First-principles data

Compound, Symmetry, Theory, Result
Ca4PrO(BO3)3, "Cm, No. 8", revPBE+D3, volume of the unit cell (Z = 2) 464.0 Å³
Au3Cu, P21/m, EAM (force field), volume of the unit cell (16 atoms) 244.5 Å³
AuCu3-type YIn3, Pm-3m, PET-OMAD-S (machine-learned potential), volume of the unit cell (4 atoms) 95.01 Å³
In3PAs2, "Imm2, No. 44", PET-MAD-S 1.6 (machine-learned potential), volume of the unit cell (12 atoms) 329.9 Å³
Hg2GeO4, "Ccce, No. 68", r2SCAN+rVV10, volume of the unit cell (Z = 4) 377.4 Å³
Eu2HClF2, Pmn21, r2SCAN, volume of the unit cell 206.8 Å³; number of atoms in the cell 12; volume per atom 17.23 Å³
Al3As2PO12, "C2, No. 5", MACE-MPA-0+D3(BJ) (machine-learned potential), volume of the unit cell 490.4 Å³; number of atoms in the cell 36
fcc Ir, -, AM05, volume of the unit cell (4 atoms) 55.92 Å³; volume per atom 13.98 Å³